Q: What does PBEsol give for AuInO2 (space group R-3m, rhombohedral)?
A: The volume of the conventional unit cell (hexagonal axes) is 176.0 Å³, the number of atoms in the cell is 12 and the volume per atom is 14.66 Å³.

Q: What does PBE give for R-Nb2O5 (space group C2/m) (remark: doubtful: the pseudopotential, basis or grid may have caused an error)?
A: The volume of the conventional unit cell (14 atoms) is 199.6 Å³ and the volume per atom is 14.26 Å³.

Task: estimate the PET-OMat-S (machine-learned potential) result for Al3CuPtRh (space group Pmm2, orthorhombic).
Answer: cell volume (6 atoms) 100.7 Å³

Q: What does PBE give for TaGe2 (space group P6222)?
A: The cell volume V (Z = 3) is 147.6 Å³.

Q: What does LDA give for Mg3InN (space group Pm-3m)?
A: The volume of the conventional unit cell is 79.65 Å³ and the number of atoms in the cell is 5.

Q: What does r2SCAN give for AlNbZr2 (space group Cmcm, orthorhombic)?
A: The unit cell volume (16 atoms) is 316.8 Å³.

Q: What does r2SCAN+U give for NaTl2UI8 (space group P2/m)?
A: The unit-cell volume (Z = 1) is 563.5 Å³ and the volume per atom is 46.96 Å³.

Task: estimate the rVV10 result for HfSeTe (space group P-3m1, trigonal).
Answer: conventional cell volume (Z = 2) 170.2 Å³

Q: What does r2SCAN give for ordered Mo0.5W0.5 (space group Amm2, orthorhombic)?
A: The volume of the conventional unit cell (16 atoms) is 252.4 Å³.

Task: estimate the PBEsol result for AlGaInO6Sc (space group R3, rhombohedral).
Answer: unit-cell volume (hexagonal axes, Z = 3) 313.1 Å³

Task: estimate the PBEsol result for Zr2HfCN2 (space group P-3m1).
Answer: unit cell volume (6 atoms) 72.06 Å³ and volume per atom 12.01 Å³

Task: estimate the MACE-MPA-0+D3(BJ) (machine-learned potential) result for AlGaIn2N4 (space group Pm, monoclinic).
Answer: unit cell volume 104.5 Å³ and number of formula units Z 1